* orthorhombic TiNBr [Pmmn]: PBE conventional cell volume 126.8 Å³, number of atoms in the cell 6
* monoclinic BaTiO3 [C2/c]: r2SCAN unit cell volume 713.6 Å³, number of formula units Z 8
* triclinic Ni5Si3 [P-1]: r2SCAN unit cell volume 177.8 Å³, number of formula units Z 2
* ceria (CeO2) [Fm-3m]: HSE06 unit cell volume 157.0 Å³, number of formula units Z 4, volume per atom 13.08 Å³
* hexagonal Ti3Co2Au3 [P-62m]: PET-OMAD-S (machine-learned potential) cell volume V 116.4 Å³, number of formula units Z 1
* rock salt MgSe: r2SCAN+D3(BJ) conventional cell volume (8 atoms) 160.8 Å³
* monoclinic PbGe4Se2Te3 [Cm]: r2SCAN unit cell volume 552.6 Å³, number of atoms in the cell 20, volume per atom 27.63 Å³
* hexagonal InP [P63/mmc]: revTPSS volume of the conventional unit cell (Z = 2) 83.61 Å³
* triclinic K2NbBrCl6 [P1]: r2SCAN+rVV10 volume of the conventional unit cell 335.4 Å³, number of formula units Z 1
* Mg2Cd3S4Se [I-4m2]: PBEsol conventional cell volume 491.6 Å³, number of atoms in the cell 20
* hexagonal Mn4HgGaC2 [P-6m2]: r2SCAN volume of the unit cell 97.35 Å³, number of atoms in the cell 8
* rhombohedral Zn5S3SeTe [R3m]: PBEsol unit cell volume (hexagonal axes) 643.9 Å³, number of formula units Z 3
* rhombohedral W2Re5Fe6 [R-3m]: r2SCAN conventional cell volume (hexagonal axes, Z = 3) 513.2 Å³
* orthorhombic FePtPdNi [Pmmm]: PBE cell volume V 54.60 Å³, number of atoms in the cell 4
* orthorhombic Sr2Ag2Al [Immm]: rVV10 unit cell volume (Z = 2) 277.1 Å³
* cubic VPtGa [F-43m]: r2SCAN cell volume V (12 atoms) 200.0 Å³
* trigonal In4TeSeS2 [P3m1]: PBE+D3(BJ) unit cell volume 231.4 Å³, number of formula units Z 1, volume per atom 28.92 Å³
* cubic Co2VGa [Fm-3m]: r2SCAN volume of the unit cell 184.3 Å³, number of atoms in the cell 16
* monoclinic Nd2CoSiGe [C2/m]: PBE unit cell volume 425.0 Å³, number of atoms in the cell 20
* rhombohedral Tl3SeF [R-3]: vdW-DF-cx cell volume V (hexagonal axes) 856.8 Å³, number of atoms in the cell 30, volume per atom 28.56 Å³
* double perovskite Ba2MgWO6: PBEsol volume of the conventional unit cell (40 atoms) 526.0 Å³
* trigonal Al4B4Sb5As3 [P3m1]: PBE cell volume (Z = 1) 349.1 Å³
* monoclinic Ca2TiTaN4 [P2/m]: r2SCAN cell volume V (8 atoms) 94.24 Å³, volume per atom 11.78 Å³
* rhombohedral K4CdSb2 [R-3m]: LAK unit-cell volume (hexagonal axes, Z = 3) 968.3 Å³, volume per atom 46.11 Å³
* GaAl4Sb5 [Cm]: PET-OMat-S (machine-learned potential) volume of the unit cell 603.9 Å³, number of atoms in the cell 20
* tetragonal Mg3Rh4Ga [P4/mmm]: rMS-RPBEl cell volume (Z = 1) 117.0 Å³
* orthorhombic Y2Pt2Cu [Immm]: BEEF-vdW unit cell volume 206.9 Å³, number of atoms in the cell 10
* Ca10N4SeS3 [P1]: HSE06 unit cell volume 377.6 Å³, number of formula units Z 1
* alpha-Ge3N4: PBEsol volume of the unit cell (28 atoms) 349.1 Å³
* orthorhombic BaHo2ZnO5 [Pnma]: HSE06+D3 unit-cell volume (36 atoms) 475.6 Å³
* tetragonal CdSn3 [I4/mmm]: HSE06 conventional cell volume 210.7 Å³, number of atoms in the cell 8
* monoclinic Li2CO3: HSE06 unit cell volume (24 atoms) 234.5 Å³